First-principles data

orthorhombic ZnBeTe2 [Pmn21], at 300 kelvin
functional: r²SCAN+rVV10
median free path ℓ of the phonons that carry heat: 170 nm
median phonon group velocity (heat-carrying modes): 2.1 km s⁻¹
median relaxation time of heat-carrying phonons: 84 ps

AgAsSeO6 [P312], at 300 K
functional: r2SCAN
median free path ℓ of the phonons that carry heat: 9.1 nm
median phonon group velocity (heat-carrying modes): 2.9 km s⁻¹
median relaxation time of heat-carrying phonons: 2.6 ps

monoclinic magnesium metagermanate [P21/m], at 600 kelvin
functional: r²SCAN+rVV10
median free path ℓ of the phonons that carry heat: 13 nm
median phonon group velocity (heat-carrying modes): 3.7 km s⁻¹
median relaxation time of heat-carrying phonons: 3.4 ps

MgZnO2 [I-42d], at 300 K
functional: r2SCAN
median free path ℓ of the phonons that carry heat: 130 nm
median phonon group velocity (heat-carrying modes): 3.8 km s⁻¹
median relaxation time of heat-carrying phonons: 30 ps

tetragonal CrRhGeO6 [P42nm], at 600 kelvin
functional: r²SCAN+U
median free path ℓ of the phonons that carry heat: 40 nm
median phonon group velocity (heat-carrying modes): 4.3 km s⁻¹
median relaxation time of heat-carrying phonons: 7.4 ps

cadmium metagermanate perovskite, at 600 kelvin
functional: r2SCAN
median free path ℓ of the phonons that carry heat: 22 nm
median phonon group velocity (heat-carrying modes): 3.3 km s⁻¹
median relaxation time of heat-carrying phonons: 5.3 ps

CuBS2 [P21], at 300 K
functional: r2SCAN
median free path ℓ of the phonons that carry heat: 27 nm
median phonon group velocity (heat-carrying modes): 2.9 km s⁻¹
median relaxation time of heat-carrying phonons: 7.8 ps

monoclinic Ca4Al2Si2O11 [C2], at 600 kelvin
functional: r2SCAN
median free path ℓ of the phonons that carry heat: 2.2 nm
median phonon group velocity (heat-carrying modes): 3.5 km s⁻¹
median relaxation time of heat-carrying phonons: 0.69 ps

orthorhombic PbMn2SnO8 [Cmmm], at 300 kelvin
functional: r²SCAN+U
median free path ℓ of the phonons that carry heat: 40 nm
median phonon group velocity (heat-carrying modes): 3.4 km s⁻¹
median relaxation time of heat-carrying phonons: 13 ps

rhombohedral NiGaF6 [R-3], at 300 kelvin
functional: r²SCAN+U
median free path ℓ of the phonons that carry heat: 23 nm
median phonon group velocity (heat-carrying modes): 3.4 km s⁻¹
median relaxation time of heat-carrying phonons: 6.5 ps

monoclinic yttrium oxysulfate [C2/c], at 600 kelvin
functional: r2SCAN
median free path ℓ of the phonons that carry heat: 4.3 nm
median phonon group velocity (heat-carrying modes): 2.7 km s⁻¹
median relaxation time of heat-carrying phonons: 1.6 ps

orthorhombic strontium orthoplumbate [Pbam], at 300 kelvin
functional: r2SCAN
median free path ℓ of the phonons that carry heat: 59 nm
median phonon group velocity (heat-carrying modes): 2.5 km s⁻¹
median relaxation time of heat-carrying phonons: 21 ps

monoclinic niobium oxytriiodide [C2], at 600 kelvin
functional: r²SCAN+rVV10
median free path ℓ of the phonons that carry heat: 3.8 nm
median phonon group velocity (heat-carrying modes): 3.2 km s⁻¹
median relaxation time of heat-carrying phonons: 1.2 ps

orthorhombic BaSm2ZnO5 [Pnma], at 300 kelvin
functional: r2SCAN
median free path ℓ of the phonons that carry heat: 28 nm
median phonon group velocity (heat-carrying modes): 2.6 km s⁻¹
median relaxation time of heat-carrying phonons: 11 ps

orthorhombic Zn3Ti2O7 [Cmc21], at 300 kelvin
functional: r2SCAN
median free path ℓ of the phonons that carry heat: 17 nm
median phonon group velocity (heat-carrying modes): 3.1 km s⁻¹
median relaxation time of heat-carrying phonons: 6.2 ps

Zr3AlC2 MAX phase, at 300 kelvin
functional: r2SCAN
median free path ℓ of the phonons that carry heat: 54 nm
median phonon group velocity (heat-carrying modes): 3.9 km s⁻¹
median relaxation time of heat-carrying phonons: 13 ps

monoclinic Sr6Se5S [C2/m], at 600 kelvin
functional: r²SCAN+rVV10
median free path ℓ of the phonons that carry heat: 20 nm
median phonon group velocity (heat-carrying modes): 2.2 km s⁻¹
median relaxation time of heat-carrying phonons: 8.6 ps

half-Heusler LaPdBi, at 300 kelvin
functional: r²SCAN+rVV10
median free path ℓ of the phonons that carry heat: 19 nm
median phonon group velocity (heat-carrying modes): 1.8 km s⁻¹
median relaxation time of heat-carrying phonons: 9.7 ps

hexagonal Bi2Ge3O9 [P63/m], at 300 kelvin
functional: r2SCAN
median free path ℓ of the phonons that carry heat: 14 nm
median phonon group velocity (heat-carrying modes): 2.0 km s⁻¹
median relaxation time of heat-carrying phonons: 6.6 ps

tetragonal ZnIrTaO6 [P42nm], at 300 kelvin
functional: r2SCAN
median free path ℓ of the phonons that carry heat: 39 nm
median phonon group velocity (heat-carrying modes): 2.8 km s⁻¹
median relaxation time of heat-carrying phonons: 11 ps

orthorhombic RhSbS3 [Pnma], at 600 kelvin
functional: r2SCAN
median free path ℓ of the phonons that carry heat: 9.4 nm
median phonon group velocity (heat-carrying modes): 2.2 km s⁻¹
median relaxation time of heat-carrying phonons: 5.8 ps

tetragonal Ba2Ca2BiSbO [I4mm], at 300 kelvin
functional: r²SCAN+rVV10
median free path ℓ of the phonons that carry heat: 37 nm
median phonon group velocity (heat-carrying modes): 2.0 km s⁻¹
median relaxation time of heat-carrying phonons: 15 ps

Mg2Ga2Se4S [P-3m1], at 300 K
functional: r²SCAN+rVV10
median free path ℓ of the phonons that carry heat: 31 nm
median phonon group velocity (heat-carrying modes): 2.2 km s⁻¹
median relaxation time of heat-carrying phonons: 14 ps

monoclinic Sr2NiTeO6 [P21/c], at 600 kelvin
functional: r²SCAN+U
median free path ℓ of the phonons that carry heat: 3.6 nm
median phonon group velocity (heat-carrying modes): 2.6 km s⁻¹
median relaxation time of heat-carrying phonons: 1.4 ps

ZnTiNb2O8 [P2], at 300 K
functional: r2SCAN
median free path ℓ of the phonons that carry heat: 13 nm
median phonon group velocity (heat-carrying modes): 3.1 km s⁻¹
median relaxation time of heat-carrying phonons: 3.8 ps

BaCo2(PO4)2 [R-3], at 600 K
functional: r²SCAN+U
median free path ℓ of the phonons that carry heat: 6.0 nm
median phonon group velocity (heat-carrying modes): 2.7 km s⁻¹
median relaxation time of heat-carrying phonons: 2.6 ps

CrPS4 [P-1], at 300 K
functional: r²SCAN+rVV10
median free path ℓ of the phonons that carry heat: 37 nm
median phonon group velocity (heat-carrying modes): 2.9 km s⁻¹
median relaxation time of heat-carrying phonons: 12 ps

tetragonal Nb2Co2GaSb [I-42d], at 300 kelvin
functional: r2SCAN
median free path ℓ of the phonons that carry heat: 54 nm
median phonon group velocity (heat-carrying modes): 3.1 km s⁻¹
median relaxation time of heat-carrying phonons: 16 ps

monoclinic SrAg2SnSe2S2 [C2], at 300 kelvin
functional: r²SCAN+rVV10
median free path ℓ of the phonons that carry heat: 7.4 nm
median phonon group velocity (heat-carrying modes): 1.5 km s⁻¹
median relaxation time of heat-carrying phonons: 4.8 ps

monoclinic Ba2SnS4 [P21/c], at 300 kelvin
functional: r²SCAN+rVV10
median free path ℓ of the phonons that carry heat: 9.4 nm
median phonon group velocity (heat-carrying modes): 1.7 km s⁻¹
median relaxation time of heat-carrying phonons: 4.6 ps

monoclinic ordered MgSnAs1.5P0.5 [C2], at 300 kelvin
functional: r²SCAN+rVV10
median free path ℓ of the phonons that carry heat: 200 nm
median phonon group velocity (heat-carrying modes): 2.3 km s⁻¹
median relaxation time of heat-carrying phonons: 83 ps

Cd2TeS [P-4m2], at 300 K
functional: r²SCAN+rVV10
median free path ℓ of the phonons that carry heat: 76 nm
median phonon group velocity (heat-carrying modes): 1.6 km s⁻¹
median relaxation time of heat-carrying phonons: 47 ps